DFT results

When electron carriers in Cu1 P2 Sm1 (space group I4/mmm, tetragonal) is calculated with HSE, the S at carrier concentration 1e+18 cm⁻³ and T = 600 K is -3 μV/K, the S at carrier concentration 1e+19 cm⁻³ and T = 600 K is -3 μV/K, the S at carrier concentration 1e+20 cm⁻³ and T = 600 K is -2 μV/K and the S at carrier concentration 1e+21 cm⁻³ and T = 600 K is 3 μV/K. We ran r²SCAN + SOC on electron carriers in Cd1 Cu2 Ge1 S2 Se2 (space group C2, monoclinic) (remark: The undoped crystal's own electrons and holes change the coefficient by 10 μV/K or more up to 10¹⁸ per cm³ at 600 K and up to 10¹⁹ at 900 K, and the second set's often at heavier doping and lower temperature too. Those values hang on the gap, and on giving electrons and holes the same relaxation time. r2SCAN usually makes a gap too narrow. HSE06 gives these bands a gap of 1.18 eV) and found that its S at carrier concentration 1e+18 cm⁻³ and T = 600 K is -280 μV/K, its S at carrier concentration 1e+19 cm⁻³ and T = 600 K is -134 μV/K and its S at carrier concentration 1e+20 cm⁻³ and T = 600 K is -68 μV/K.